At the GAM level, orthorhombic Ag5Zn (Pmmm, orthorhombic) shows a volume of the unit cell (6 atoms) of 111.7 Å³ and a volume per atom of 18.62 Å³. At the r²SCAN level, AlI3Cl6 (P-1) shows a volume of the unit cell (20 atoms) of 820.2 Å³. According to PBE+D3(BJ), PtTe (R-3m) has a volume of the unit cell (hexagonal axes, Z = 6) of 267.8 Å³ and a volume per atom of 22.32 Å³. At the revPBE level, Ru3NiSi4 (Pm) shows a volume of the unit cell (8 atoms) of 108.4 Å³. At the MS1 level, trigonal ZrNb5C4 (P3m1, trigonal) shows a volume of the unit cell of 137.0 Å³ and a number of atoms in the cell of 10. At the r²SCAN level, cubic GeSi7C8 (F-43m, cubic) shows a volume of the unit cell of 673.2 Å³, a number of formula units Z of 4 and a volume per atom of 10.52 Å³. At the PBE level, cubic BaSnO3 (Pm-3m) shows a volume of the unit cell (5 atoms) of 73.09 Å³. At the LDA level, trigonal CrSCl (P3m1, trigonal) shows a volume of the unit cell (3 atoms) of 54.38 Å³. At the r²SCAN+rVV10 level, monoclinic SrAgScTe3 (P2_1/m, monoclinic) shows a volume of the unit cell (Z = 2) of 351.1 Å³. At the PET-OMAD-S+D3(BJ) (machine-learned potential) level, NaAsF6 (R-3) shows a volume of the unit cell (hexagonal axes, 24 atoms) of 328.2 Å³. At the PBEsol level, orthorhombic Au4Al (Cmmm, orthorhombic) shows a volume of the unit cell (Z = 2) of 176.8 Å³ and a volume per atom of 17.68 Å³. At the r²SCAN+rVV10 level, monoclinic K2CN2 (C2/m, monoclinic) shows a volume of the unit cell (Z = 2) of 175.2 Å³. According to vdW-DF3-opt2, monoclinic CoSi (C2/m, monoclinic) has a volume of the unit cell of 96.88 Å³ and a number of formula units Z of 4. According to PET-MAD-S 1.6 (machine-learned potential), rhombohedral HgSe (R3m, rhombohedral) has a volume of the unit cell (hexagonal axes, 18 atoms) of 536.9 Å³. At the r²SCAN level, CoNi (Pm-3m) shows a volume of the unit cell (Z = 1) of 21.91 Å³. According to r²SCAN, monoclinic FeCo2Pt5 (Cm, monoclinic) has a volume of the unit cell of 452.2 Å³ and a number of atoms in the cell of 32. At the PBEsol level, tetragonal NbNi2Al5 (I4/mmm, tetragonal) shows a volume of the unit cell of 219.8 Å³ and a number of atoms in the cell of 16. According to PET-OMAD-S (machine-learned potential), monoclinic PtCu2Al (P2/m, monoclinic) has a volume of the unit cell of 52.03 Å³ and a number of formula units Z of 1. According to r²SCAN, CaV2O4 (I41/a) has a volume of the unit cell (28 atoms) of 318.6 Å³. At the HSE06 level, orthorhombic Lu2S2Se (Immm, orthorhombic) shows a volume of the unit cell (Z = 2) of 260.3 Å³. According to PBEsol, tetragonal InAlP2 (P-4m2, tetragonal) has a volume of the unit cell of 91.00 Å³ and a number of formula units Z of 1. At the PET-OMat-S (machine-learned potential) level, rhombohedral FeGeF6 (R-3, rhombohedral) shows a volume of the unit cell (hexagonal axes) of 319.5 Å³ and a number of atoms in the cell of 24. According to r²SCAN, hexagonal SrCaP2 (P-62m, hexagonal) has a volume of the unit cell of 316.8 Å³ and a number of formula units Z of 3. At the r²SCAN+rVV10 level, orthorhombic CuSbS3 (Pnma, orthorhombic) shows a volume of the unit cell of 445.6 Å³, a number of formula units Z of 4 and a volume per atom of 22.28 Å³. At the rigid-ion Morse (force field) level, cuprite Cu2O shows a volume of the unit cell of 77.88 Å³, a number of formula units Z of 2 and a volume per atom of 12.98 Å³. According to r²SCAN, Th3Cd2C (Cmmm) has a volume of the unit cell of 306.6 Å³ and a number of atoms in the cell of 12. At the PBE level, tetragonal Fe2Co3Pd3 (P-4m2, tetragonal) shows a volume of the unit cell (Z = 1) of 103.8 Å³. According to HSE12s, HfPd2In (P4/mmm) has a volume of the unit cell of 72.80 Å³, a number of atoms in the cell of 4 and a volume per atom of 18.20 Å³. According to PBE, tetragonal Li2TaPO6 (P4/m, tetragonal) has a volume of the unit cell (Z = 1) of 97.09 Å³. According to PBE, cubic AlVO4 (F-43m, cubic) has a volume of the unit cell of 514.6 Å³ and a number of formula units Z of 4. According to LDA, orthorhombic MoPt2Si3 (Pmc2_1, orthorhombic) has a volume of the unit cell (Z = 2) of 172.7 Å³. According to PBEsol, orthorhombic VWAuPt (Pmmm, orthorhombic) has a volume of the unit cell (4 atoms) of 59.52 Å³ and a volume per atom of 14.88 Å³.